According to PBEsol, Sr3Ti2SnO9 (P-3m1) has a lowest Γ-point phonon frequency excluding acoustic modes (imaginary reported as negative) of -30.56 cm⁻¹, a relative permittivity εr (electronic contribution, averaged over directions) of 5.342, a long-wavelength index of refraction (isotropic average) of 2.311 and an extraordinary minus ordinary refractive index of -0.025.
At the r2SCAN level, ordered In0.5Ga0.5F3 (R-3) (evaluated at temperature T = 300 K) shows a phonon thermal conductivity (κph) of 6.6 W/m-K, a κL (isotopically pure) of 6.6 W/m-K, a lattice thermal conductivity at a grain size of 100 nm of 4.7 W/m-K, a phonon thermal diffusivity Dph of 2.5 mm²/s, an isochoric heat capacity per unit volume of 2.65 MJ/(m³ K) and an anharmonic phonon line width in % of frequency (heat-capacity-weighted average) of 2.8.
At the HSE06 level, Li(Cd) in Cu2CdGeTe2Se2 (C2) shows a (0/-1) thermodynamic transition level above the valence band edge of 0.04 eV and a (0/-1) thermodynamic transition level below the conduction band edge of 0.75 eV.
According to r2SCAN, PtCuAl2 (Fm-3m) has a bulk modulus of 173 GPa.
At the HSE06 level, a nearest-neighbor V(Te)–Cl(Te) pair in sphalerite-type CdTe shows a net spin magnetic moment ms at defect charge +3 of 0 μ_B.
According to r2SCAN, TiAu6Al (C2/m) has a density of states at the Fermi energy of 0.30 per eV per atom.
At the r2SCAN level, the 99Ru Mössbauer spectrum of RuRhPt (I4mm) shows a Ru isomer shift δ (vs. Ru metal) of -0.11 mm/s, a Ru quadrupole coupling constant of -0.11 mm/s, a zz component of the Ru electric-field-gradient tensor in its principal axis system of -1.37 ×10²¹ V/m² and an electric field gradient asymmetry η at the ruthenium nucleus of 0.00.
According to r2SCAN+U, Na3Sc3VO8 (R-3m) has a me* of 8.90 m0.
According to r2SCAN, Ba2IrO4 (P2/m) has a mean distance d_avg of the 6 nearest atoms from the Ba site of 2.656 angstrom.
At the r2SCAN+U level, Ba4MnSn3O12 (Im-3m) shows a volume of 13.6 Å^3/atom.
According to PET-OMat-S (machine-learned potential), LaGa2 (P6/mmm) (+1% uniaxial strain along [1-100]) has a lowest Γ-point phonon frequency excluding acoustic modes (imaginary reported as negative) of 46.34 cm⁻¹.
According to HSE06 with spin–orbit coupling, the Al0.875In0.125Sb/AlSb0.625As0.375 interface, (001) orientation, at the in-plane lattice constant of GaSb has a CBO (AlSb0.625As0.375 relative to Al0.875In0.125Sb) of -0.267 eV, a VBO (Al0.875In0.125Sb relative to AlSb0.625As0.375) of 0.242 eV, a theoretical band gap of Al0.875In0.125Sb of 1.352 eV and a theoretical band gap of AlSb0.625As0.375 of 1.326 eV.